Q: What does r²SCAN give for ScHf2Zn6 (P6/mmm)?
A: The energy above hull (E_hull) is 7 meV/atom, the E_coh is 3.16 eV per atom, the DOS at E_F is 0.51 per eV per atom, the γ_bare is 10.80 mJ/(mol K²), the ρ is 8.80 g/cm^3 and the formation enthalpy with spin-orbit coupling is -0.320 eV per atom.

Task: estimate the r²SCAN result for AgPt₂Pd (#166).
Answer: energy above hull (E_hull) 15 meV/atom, E_coh 4.63 eV per atom, DOS at E_F 0.92 per eV per atom, γ_bare 8.64 mJ/(mol K²), ρ 16.12 g/cm^3 and formation enthalpy with spin-orbit coupling -0.041 eV per atom

Task: estimate the r²SCAN result for Zn₂Co₂La₅ (#64).
Answer: energy above hull (E_hull) 128 meV/atom, E_coh 3.62 eV per atom, DOS at E_F 0.69 per eV per atom, γ_bare 14.58 mJ/(mol K²) and ρ 6.69 g/cm^3

Q: What does r2SCAN+rVV10 give for La₄GeTe₃ (#65)?
A: The energy above hull (E_hull) is 3 meV/atom, the E_coh is 5.27 eV per atom, the DOS at E_F is 0.42 per eV per atom, the γ_bare is 7.92 mJ/(mol K²), the ρ is 6.33 g/cm^3 and the formation enthalpy with spin-orbit coupling is -1.704 eV per atom.

Q: What does r²SCAN give for ordered Ba₀.₅Sr₀.₅In (#25)?
A: The energy above hull (E_hull) is 45 meV/atom, the E_coh is 2.68 eV per atom, the DOS at E_F is 0.46 per eV per atom, the γ_bare is 2.16 mJ/(mol K²) and the ρ is 5.34 g/cm^3.

Task: estimate the r2SCAN+rVV10 result for BiIrY (#216).
Answer: energy above hull (E_hull) 110 meV/atom, E_coh 5.53 eV per atom, DOS at E_F 0.85 per eV per atom, γ_bare 5.97 mJ/(mol K²), ρ 11.16 g/cm^3 and formation enthalpy with spin-orbit coupling -0.640 eV per atom

Q: What does r²SCAN give for GdIrIn (P-62m)?
A: The energy above hull (E_hull) is 0.0 meV/atom, the E_coh is 5.28 eV per atom, the DOS at E_F is 0.65 per eV per atom, the γ_bare is 4.62 mJ/(mol K²), the ρ is 11.93 g/cm^3 and the formation enthalpy with spin-orbit coupling is -0.752 eV per atom.

Task: estimate the r²SCAN result for Sc₆As₃P₂Se (#12).
Answer: energy above hull (E_hull) 8 meV/atom, E_coh 5.21 eV per atom, DOS at E_F 0.18 per eV per atom, γ_bare 5.0 mJ/(mol K²) and ρ 4.42 g/cm^3

Q: What does r²SCAN give for RuHoB₄ (#55)?
A: The energy above hull (E_hull) is 0.0 meV/atom, the DOS at E_F is 0.13 per eV per atom, the γ_bare is 1.92 mJ/(mol K²) and the ρ is 8.54 g/cm^3.

Task: estimate the r2SCAN+rVV10 result for La4SnSbSe2 (P2/m).
Answer: energy above hull (E_hull) 15 meV/atom, E_coh 5.32 eV per atom, DOS at E_F 0.31 per eV per atom, γ_bare 5.76 mJ/(mol K²), ρ 6.24 g/cm^3 and formation enthalpy with spin-orbit coupling -1.755 eV per atom

Task: estimate the r2SCAN+rVV10 result for CuTe₃ (#166).
Answer: energy above hull (E_hull) 87 meV/atom, E_coh 2.86 eV per atom, DOS at E_F 0.49 per eV per atom, γ_bare 4.64 mJ/(mol K²), ρ 7.40 g/cm^3 and formation enthalpy with spin-orbit coupling 0.052 eV per atom

Q: What does r²SCAN give for Ti₂PdSe₄ (#12)?
A: The energy above hull (E_hull) is 28 meV/atom, the E_coh is 4.47 eV per atom, the DOS at E_F is 0.29 per eV per atom, the γ_bare is 4.83 mJ/(mol K²) and the ρ is 6.13 g/cm^3.